Computed values

When tetragonal HfNi₂P₂ [No. 139] is calculated with r²SCAN, the conventional cell volume (Z = 2) is 127.0 Å³.

When orthorhombic K₂CdO₂ [No. 60] is calculated with LDA, the conventional cell volume is 356.7 Å³ and the number of atoms in the cell is 20.

We ran LDA on rhombohedral ZnSiN₂ [No. 166] and found that its unit cell volume (hexagonal axes, Z = 3) is 100.6 Å³.

We ran r²SCAN on Sc16O21 [P-1] and found that its unit cell volume is 952.4 Å³, its number of atoms in the cell is 74 and its volume per atom is 12.87 Å³.

When tetragonal CoPt₄ [No. 87] is calculated with OFR2, the conventional cell volume is 143.8 Å³ and the number of formula units Z is 2.

When tetragonal YHF₂ [No. 123] is calculated with SevenNet-l3i5 (machine-learned potential), the unit cell volume (Z = 1) is 82.22 Å³ and the volume per atom is 20.55 Å³.

We ran r²SCAN on triclinic Al₇P₄SbAs₂ [No. 1] and found that its unit-cell volume is 311.5 Å³ and its number of formula units Z is 1.

When rock-salt LaAs is calculated with r²SCAN, the unit cell volume is 238.1 Å³ and the number of formula units Z is 4.

We ran PET-OMat-S (machine-learned potential) on trigonal CdBi₂O₆ [No. 162] and found that its cell volume is 134.5 Å³ and its number of formula units Z is 1.

We ran PBEsol on orthorhombic Sc₃RhGaAl₂Sn₂ [No. 38] and found that its unit cell volume (18 atoms) is 341.9 Å³ and its volume per atom is 19.00 Å³.

When TaSi5C5Sn [P3] is calculated with PET-OMat-S (machine-learned potential), the volume of the conventional unit cell (12 atoms) is 148.5 Å³.

When monoclinic ordered Mg₀.₅Hg₀.₅O [No. 5] is calculated with PBEsol, the unit-cell volume (8 atoms) is 115.4 Å³.

When tetragonal WPt₃Cu₂ [No. 123] is calculated with PBEsol, the unit cell volume is 83.01 Å³ and the number of formula units Z is 1.

When monoclinic K₃Nd₂AcTe₆ [No. 12] is calculated with r2SCAN+rVV10, the cell volume (Z = 2) is 916.6 Å³.

When AgGaSe2 [Fdd2] is calculated with r²SCAN, the cell volume V (Z = 8) is 795.4 Å³ and the volume per atom is 24.86 Å³.

We ran LDA on orthorhombic Tl₂Ga₂SeTe₃ [No. 42] and found that its unit cell volume is 895.6 Å³, its number of formula units Z is 4 and its volume per atom is 27.99 Å³.